Computed values

According to DFT-HSE06, CdAs2O6 (No. 162) has a magnetic moment of 0.00 μB per formula unit.

According to DFT-r2SCAN, Ca2MnSi2 (No. 12) has a total spin moment of 0.00 μB per formula unit.

According to r2SCAN+U, Na3Mn3Si2O10 (No. 6) has a net magnetisation per formula unit of 4.00 μ_B.

According to DFT-r2SCAN, V3ReRu4Ge2 (No. 166) has a magnetic moment of 0.00 μB per formula unit.

At the r2SCAN+rVV10 level, Sr2Sc2O5 (No. 12) shows a M_tot of 0.00 μB per formula unit.

According to r2SCAN+rVV10, Bi3TaO7 (No. 20) has a total spin moment of 0.00 μB/formula unit.

According to DFT-r2SCAN, FeN (F-43m) has a net magnetic moment of 0.00 μB per formula unit.

At the DFT-r2SCAN level, ScAu2Ga (No. 63) shows a M_tot of 0.00 μB per formula unit.

At the DFT-r2SCAN level, SrSO3 (No. 160) shows a total spin moment of 0.00 μB per formula unit.

At the DFT-HSE06 level, Sr7Bi16TiO48 (C2/m) shows a magnetic moment of 0.00 μB per formula unit.

According to r2SCAN+rVV10, SrHf2O4F2 (P21/c) has a net moment of 0.00 μB/formula unit.

At the DFT-r2SCAN level, LaTcPO (No. 129) (remark: the magnetic order is undecided) shows a net magnetisation per formula unit of 0.00 μ_B.